Calculated properties

| Formula | Space group | Theory | Cell volume (3 atoms) [Å³] | Volume per atom [Å³] |
|---|---|---|---|---|
| HfAu2 | P6/mmm | HSE06 | 55.11 | 18.37 |